DFT results

Task: estimate the LAK result for cubic Ta2CrCo in Fm-3m, #225.
Answer: cell volume (Z = 4) 243.4 Å³ and volume per atom 15.21 Å³

Q: What does r2SCAN meta-GGA give for YAl in Cmcm?
A: The cell volume is 198.6 Å³ and the number of formula units Z is 4.